With r²SCAN, we obtain for Sr₂Mn₂BiSbH₂ (space group No. 99) (remark: with a line 84% as strong at 745 cm⁻¹) a strongest infrared line of 800 cm⁻¹.